{"compound": "Mo1 Nb2 Ta1 V2", "space_group": "Cmmm", "method": "MACE-MPA-0 (machine-learned potential)", "lowest optical phonon at the zone centre (negative if imaginary) [cm⁻¹]": 46.85}
{"compound": "chalcopyrite-type CuPN2", "system": "+1.6% uniaxial strain along [001]", "method": "PBEsol", "lowest optical phonon at the zone centre (negative if imaginary) [cm⁻¹]": 119.5, "mean lattice thermal conductivity at 300 K [W/(m K)]": 15.64, "lattice thermal conductivity across the c axis at 300 K [W/(m K)]": 14.41, "lattice thermal conductivity along the c axis at 300 K [W/(m K)]": 18.09, "mean lattice thermal conductivity at 300 K with a single isotope of each element [W/(m K)]": 15.71}
{"compound": "Cd2 Mg3 S3 Se2", "space_group": "Imm2", "method": "PBEsol", "lowest optical phonon at the zone centre (negative if imaginary) [cm⁻¹]": 37.29}
{"compound": "Hf2 Ir6 Pt3 Zr1", "space_group": "C2/m", "system": "-0.75% biaxial strain in the (001) plane", "method": "r2SCAN", "lowest optical phonon at the zone centre (negative if imaginary) [cm⁻¹]": 90.14}
{"compound": "Al1 B1 Ga2 N4", "space_group": "P-42m", "method": "PBEsol+D3", "lowest optical phonon at the zone centre (negative if imaginary) [cm⁻¹]": 198.6}
{"compound": "Pd3 Si2", "space_group": "R-3m", "method": "SevenNet-l3i5 (machine-learned potential)", "lowest optical phonon at the zone centre (negative if imaginary) [cm⁻¹]": 40.26}
{"compound": "Be1 Hg2 Te3", "space_group": "P3m1", "method": "PBEsol", "lowest optical phonon at the zone centre (negative if imaginary) [cm⁻¹]": 19.50}
{"compound": "Ru11 Si5", "space_group": "Pm-3m", "method": "PBEsol", "lowest optical phonon at the zone centre (negative if imaginary) [cm⁻¹]": -34.66}